{"compound": "MnFeAlO4", "space_group": "Imma", "method": "r2SCAN meta-GGA", "theoretical Eg^dir [eV]": 0.30}
{"compound": "Na2Cu(OH)4", "space_group": "P21/c", "method": "HSE06 hybrid DFT", "theoretical Eg^dir [eV]": 4.17}
{"compound": "Ca4Bi2Te", "space_group": "Pbam", "method": "HSE06 hybrid DFT", "theoretical Eg^dir [eV]": 0.96}
{"compound": "CdPtO3", "space_group": "P6322", "method": "HSE06 hybrid DFT", "theoretical Eg^dir [eV]": 2.79, "theoretical density [g/cc]": 8.83}
{"compound": "CsNaIn2Te4", "space_group": "P4/nbm", "method": "HSE06 hybrid DFT", "theoretical Eg^dir [eV]": 1.56}
{"compound": "K2AgAuTe2", "space_group": "P2/m", "method": "HSE06 hybrid DFT", "theoretical Eg^dir [eV]": 1.46}
{"compound": "LaAgZnAs2", "space_group": "P3m1", "method": "HSE06 hybrid DFT", "theoretical Eg^dir [eV]": 0.82}
{"compound": "thortveitite-type indium disilicate", "method": "HSE06 hybrid DFT", "theoretical Eg^dir [eV]": 4.79}